First-principles data

Fr₂PdCl₅ (P4/mmm)
functional: HSE06 hybrid DFT
maximum magnitude of the atomic-sphere moment μ(Pd): 0.44 μB